{"compound": "Rb2CuCl2F2", "space_group": "Immm", "method": "DFT (r2SCAN)", "E_above_hull [meV per atom]": 50, "cohesive energy per atom [eV atom⁻¹]": 3.44, "ρ_calc [g/cm^3]": 3.74}
{"compound": "orthorhombic BaPd6Ag6", "space_group": "No. 71", "method": "DFT (r2SCAN)", "Fermi-level DOS projected onto Ba 5d orbitals (per eV per Ba atom)": 0.24, "Fermi-level DOS projected onto Pd 4d orbitals (per eV per Pd atom)": 0.41, "Fermi-level DOS projected onto Ag 4d orbitals (per eV per Ag atom)": 0.040}
{"compound": "orthorhombic AgAu5Zn2", "space_group": "No. 55", "method": "DFT (r2SCAN)", "N(E_F) including spin-orbit coupling [per eV per atom]": 0.29}
{"compound": "Re3Co", "space_group": "P63/mmc", "method": "PET-OMATPES scaled to r2SCAN, in a cluster expansion on structures that the potential relaxed and DFT didn't", "order–disorder transition temperature from an MLIP-based cluster expansion scaled to DFT [K]": 1830, "T for full site disorder (MLIP-based CE, DFT-scaled) [K]": 1880, "antisite fraction at 1000 K (MLIP cluster expansion scaled to DFT) [%]": 0.2, "ordering energy ΔE_ord (CE of a machine-learned interatomic potential, with scaling to DFT) [meV per atom]": 104}